Simulation summary

crystal, space group, method, result
Ca4Ta2O9, P-3c1, r²SCAN, E_above_hull 16 meV/atom; cohesive energy E_c 6.65 eV/atom; theoretical density 5.48 g/cc; ΔH_f (incl. SOC) -3.325 eV/atom
C10H11N3O3, P-1, r2SCAN+rVV10, E_above_hull 336 meV/atom; cohesive energy E_c 4.79 eV/atom; theoretical density 1.52 g/cc
CeGdCu2O2Te2, P4mm, r²SCAN, E_above_hull 29 meV/atom; cohesive energy E_c 5.25 eV/atom; theoretical density 7.58 g/cc; ΔH_f (incl. SOC) -1.993 eV/atom
SrGa2Te4, I4/m, r2SCAN+rVV10, E_above_hull 83 meV/atom; cohesive energy E_c 3.37 eV/atom; theoretical density 5.21 g/cc; ΔH_f (incl. SOC) -0.786 eV/atom
InGeBr3, Cmcm, r2SCAN+rVV10, E_above_hull 176 meV/atom; cohesive energy E_c 2.86 eV/atom; theoretical density 4.80 g/cc
Cs2ZrAg2Po4, C222, r2SCAN+rVV10, E_above_hull 0.0 meV/atom; cohesive energy E_c 3.35 eV/atom; theoretical density 6.80 g/cc; ΔH_f (incl. SOC) -0.647 eV/atom
BaCuTaSe4, P2_1/m, r2SCAN+rVV10, E_above_hull 77 meV/atom; cohesive energy E_c 4.78 eV/atom; theoretical density 6.03 g/cc; ΔH_f (incl. SOC) -1.133 eV/atom
Ra2Te3, P-1, r2SCAN+rVV10, E_above_hull 65 meV/atom; cohesive energy E_c 3.72 eV/atom; theoretical density 6.25 g/cc; ΔH_f (incl. SOC) -1.546 eV/atom
CuAsO2, P-1, r2SCAN+rVV10, E_above_hull 117 meV/atom; cohesive energy E_c 4.12 eV/atom; theoretical density 5.19 g/cc
K2(PF6)Br, C2/m, r²SCAN, E_above_hull 22 meV/atom; cohesive energy E_c 3.96 eV/atom; theoretical density 2.73 g/cc
Ba2HfSe4, P21/m, r2SCAN+rVV10, E_above_hull 86 meV/atom; cohesive energy E_c 5.13 eV/atom; theoretical density 5.54 g/cc; ΔH_f (incl. SOC) -1.996 eV/atom
AuInS2, Pccm, r2SCAN+rVV10, E_above_hull 34 meV/atom; cohesive energy E_c 3.63 eV/atom; theoretical density 6.56 g/cc; ΔH_f (incl. SOC) -0.463 eV/atom
SiPI, Pca2_1, r2SCAN+rVV10, E_above_hull 22 meV/atom; cohesive energy E_c 3.52 eV/atom; theoretical density 3.62 g/cc; ΔH_f (incl. SOC) -0.243 eV/atom
C3H20Cl2N2O5Pt, P-1, r2SCAN+rVV10, E_above_hull 150 meV/atom; cohesive energy E_c 3.71 eV/atom; theoretical density 2.37 g/cc; ΔH_f (incl. SOC) -0.613 eV/atom
CaHfGeO5, C2/c, r²SCAN, E_above_hull 0.0 meV/atom; cohesive energy E_c 6.33 eV/atom; theoretical density 5.81 g/cc; ΔH_f (incl. SOC) -3.009 eV/atom
RbAsCl6, F-43m, r2SCAN+rVV10, E_above_hull 23 meV/atom; cohesive energy E_c 2.58 eV/atom; theoretical density 2.68 g/cc
CsBeF3, Pnma, r²SCAN, E_above_hull 0.0 meV/atom; cohesive energy E_c 4.81 eV/atom; theoretical density 3.62 g/cc
MgAlCrS4, Imma, r²SCAN, E_above_hull 5 meV/atom; cohesive energy E_c 4.26 eV/atom; theoretical density 2.92 g/cc
Ca2ScCrO6, P2_1/c, r2SCAN+U, E_above_hull 84 meV/atom; theoretical density 4.02 g/cc
BaSrCrSnO6, F-43m, r2SCAN+U, E_above_hull 86 meV/atom; theoretical density 6.45 g/cc; ΔH_f (incl. SOC) -2.533 eV/atom
CaVAsO6, P-31c, r²SCAN, E_above_hull 62 meV/atom; cohesive energy E_c 5.28 eV/atom; theoretical density 4.14 g/cc
iron orthotantalate (FeTaO4), P2/c, r2SCAN+U, E_above_hull 0.0 meV/atom; theoretical density 7.61 g/cc; ΔH_f (incl. SOC) -2.590 eV/atom
K3Sr2NpO6, C2/m, r2SCAN+U, E_above_hull 0.0 meV/atom; theoretical density 4.94 g/cc
RbNaSb2O4, C2, r²SCAN, E_above_hull 29 meV/atom; cohesive energy E_c 3.89 eV/atom; theoretical density 4.24 g/cc; ΔH_f (incl. SOC) -1.595 eV/atom